{"compound": "Ga1 Si1 Te1", "space_group": "#166", "system": "n-type carriers", "method": "r2SCAN with spin–orbit coupling", "remark": "The undoped crystal's own electrons and holes change the coefficient by 10 μV/K or more up to 10¹⁸ per cm³ at 900 K, and the second set's often at heavier doping and lower temperature too. Those values hang on the gap, and on giving electrons and holes the same relaxation time. r2SCAN usually makes a gap too narrow. HSE06 gives these bands a gap of 1.08 eV", "Seebeck coefficient at 600 K and a carrier concentration of 1e+18 cm⁻³ [uV/K]": -583, "Seebeck coefficient at 600 K and a carrier concentration of 1e+19 cm⁻³ [uV/K]": -388, "Seebeck coefficient at 600 K and a carrier concentration of 1e+20 cm⁻³ [uV/K]": -203, "Seebeck coefficient at 600 K and a carrier concentration of 1e+21 cm⁻³ [uV/K]": -85}
{"compound": "I6 Pa1 Ti1", "space_group": "#162", "method": "r2SCAN+U+rVV10", "centre of gravity of the occupied I 5p states with respect to the top of the valence band [eV]": -2.97}
{"compound": "Ba1 Fe2 Gd1 O5", "space_group": "#51", "method": "r2SCAN+U", "shear modulus μ [GPa]": 61.5, "elastic modulus [GPa]": 161, "lateral contraction ratio ν": 0.31, "volumetric mass density [g/cm³]": 6.78, "bulk modulus (K) [GPa]": 135, "universal anisotropy": 0.93}
{"compound": "As2 Ca2 Mg1", "space_group": "#36", "system": "O_As, 4a (0, 0.18, 0.75)", "method": "r2SCAN+rVV10 with HSE06 band edges", "zero-phonon line for hole capture in charge state 0 [eV]": 1.45, "reorganization energy for hole capture by the q = 0 defect [eV]": 0.48, "⟨ħω⟩ (h⁺ capture, initial q = 0) [meV]": 31, "classical barrier for nonradiative hole capture in charge state 0 [eV]": 0.48, "free-to-bound emission peak (radiative hole capture, initial q = 0) [eV]": 0.97, "emission FWHM at 300 K for hole capture in charge state 0 [eV]": 0.39}
{"compound": "Se1 Te7 V3 W1", "space_group": "#160", "method": "r2SCAN+rVV10", "average Bader volume per V atom [Å3]": 11.3, "average Bader volume per W atom [Å3]": 16.9, "average Bader volume per Te atom [Å3]": 32.0, "average Bader volume per Se atom [Å3]": 27.8}
{"compound": "Al1 C2 K1 O6", "space_group": "#148", "method": "r²SCAN", "ΔE_f [eV atom⁻¹]": -2.1}
{"compound": "C14H11ClN2OS", "space_group": "#2", "method": "r2SCAN+rVV10", "single-crystal elastic constant C24 [GPa]": 0.3, "single-crystal elastic constant C25 [GPa]": 0.1, "single-crystal elastic constant C26 [GPa]": 2.5, "single-crystal elastic constant C34 [GPa]": -5.5, "single-crystal elastic constant C35 [GPa]": -9.0, "single-crystal elastic constant C36 [GPa]": 1.5}
{"compound": "TbVO4(100) (I4_1/amd) on a HfGeO4(112) (I4_1/a) substrate", "method": "r2SCAN+rVV10", "interface separation energy [J/m^2]": 1.77, "shortest distance across the interface [Å]": 1.80, "interface dipole potential [eV]": -0.362}
{"compound": "Pd3 Pt1 S4", "space_group": "#84", "method": "HSE06 with spin–orbit coupling", "σ/τ (undoped, 600 K) [×10¹⁸ per Ω m s]": 0.0049, "σ/τ (undoped, 900 K) [×10¹⁸ per Ω m s]": 0.10}
{"compound": "Pt(100) (Fm-3m)/BiCuS2(001) (Pnma) Schottky contact, lattice match 2", "method": "r2SCAN+rVV10 with HSE06 band edges", "remark": "this method failed a lab check: a barrier's change between two metals on one substrate", "electron Schottky barrier [eV]": 0.486, "hole Schottky barrier [eV]": 0.716}
{"compound": "altaite (PbTe)", "system": "Co_Pb", "method": "r2SCAN+rVV10 with HSE06 band edges", "acceptor level (-1/0) above E_v [eV]": 0.83, "acceptor level (-1/0) below E_c [eV]": 0.32}
{"compound": "Ba2PdSn", "space_group": "R3m", "method": "r2SCAN+rVV10", "Pd-site V_zz [×10²¹ V/m²]": 10.8, "EFG asymmetry parameter η at the Pd site": 0.00, "magnitude of the Pd quadrupole coupling constant [MHz]": 173, "highest zero-field quadrupole resonance frequency of the Pd nuclei [MHz]": 51.8, "Sn-site V_zz [×10²¹ V/m²]": -1.93, "EFG asymmetry parameter η at the Sn site": 0.00}